DFT results

[a model fitted to full electron-phonon transport (PBEsol, on bands fitted to HSE06's, with spin-orbit coupling)] Mg2CaSb2 (P-3m1, #164): optimal orientation-averaged p-type S²σ from a model fitted to full e-ph matrix elements = 6.7 μW/(cm K²)